DFT results

* hexagonal Sn2Ga4Mn6Mg (P6/mmm), double counting: fixed, kelvin: 600: PBEsol+DMFT at 600 K with a fixed double counting magnetic-ion contribution to the states at the poorer edge of the DMFT gap (0 if there is no gap or a wide band sets it) 0.0 %
* trigonal TiMgSeCl3 (P3m1), u: 7.0, double counting: following, kelvin: 600: PBEsol+DMFT at 600 K with U = 7 eV magnetic-ion contribution to the states at the poorer edge of the DMFT gap (0 if there is no gap or a wide band sets it) 0.0 %
* cubic FeCo2Si (Fm-3m), double counting: fixed, kelvin: 1200: PBEsol+DMFT at 1200 K with a fixed double counting magnetic-ion contribution to the states at the poorer edge of the DMFT gap (0 if there is no gap or a wide band sets it) 0.0 %
* tetragonal CoB2O4 (cobalt metaborate) (I-4), double counting: following, kelvin: 600: PBEsol+DMFT at 600 K magnetic-ion contribution to the states at the poorer edge of the DMFT gap (0 if there is no gap or a wide band sets it) 81 %, average long-lived magnetic moment of the Co atoms from DMFT 2.9 μB
* Na2La2Fe2Cl3 (P-3m1), double counting: following, kelvin: 600: PBEsol+DMFT at 600 K magnetic-ion contribution to the states at the poorer edge of the DMFT gap (0 if there is no gap or a wide band sets it) 0.0 %
* La2Mn2SiO7 (P-421m), double counting: following, kelvin: 600: PBEsol+DMFT at 600 K magnetic-ion contribution to the states at the poorer edge of the DMFT gap (0 if there is no gap or a wide band sets it) 17 %
* tetragonal PtFe3 (P4/mbm), double counting: fixed, kelvin: 600: PBEsol+DMFT at 600 K with a fixed double counting magnetic-ion contribution to the states at the poorer edge of the DMFT gap (0 if there is no gap or a wide band sets it) 0.0 %